Computed values

According to DFT (r2SCAN), orthorhombic V$_6$Mn$_5$Ru (No. 71) has a 3d-projected local density of states at the Fermi level per eV per vanadium atom of 0.45, a 3d-projected local density of states at the Fermi level per eV per manganese atom of 0.34 and a 4d-projected local density of states at the Fermi level per eV per ruthenium atom of 0.26.
At the DFT (r2SCAN) level, Sc4CuC2 (Cmcm) shows a 3d-projected local density of states at the Fermi level per eV per scandium atom of 0.59, a 3d-projected local density of states at the Fermi level per eV per copper atom of 0.063 and a 2p-projected local density of states at the Fermi level per eV per carbon atom of 0.12.
According to DFT (r2SCAN), tetragonal V$_3$IrPt$_2$ (No. 123) has a 3d-projected local density of states at the Fermi level per eV per vanadium atom of 0.94, a 5d-projected local density of states at the Fermi level per eV per iridium atom of 0.40 and a 5d-projected local density of states at the Fermi level per eV per platinum atom of 0.20.
According to DFT (r2SCAN), tetragonal Ca$_5$AuZn$_2$ (No. 140) has a 3d-projected local density of states at the Fermi level per eV per calcium atom of 0.75, a 5d-projected local density of states at the Fermi level per eV per gold atom of 0.038 and a 3d-projected local density of states at the Fermi level per eV per zinc atom of 0.007.